First-principles data

Compound  Space group  Theory  Valence-band separation Ev1 − Ev2 [eV]
SiICl2  #12  r2SCAN+rVV10  0.46
Li2TiOS2  P21/c  r²SCAN  0.00